Calculated properties

## WTeMoO9 (space group P2/m, #10)
PBE results
cell volume V: 185.4 Å³
number of formula units Z: 1
volume per atom: 15.45 Å³

## Ca2Ta2O7 (space group Fd-3m)
WC results
cell volume V (88 atoms): 1134 Å³
volume per atom: 12.88 Å³

## LaSc2Ga2 (space group I4/mmm, #139)
PET-OMAD-S (machine-learned potential) results
cell volume V: 235.2 Å³
number of atoms in the cell: 10
volume per atom: 23.52 Å³

## Rb2GeClIBr2 (space group Immm)
PBEsol results
cell volume V (Z = 2): 511.6 Å³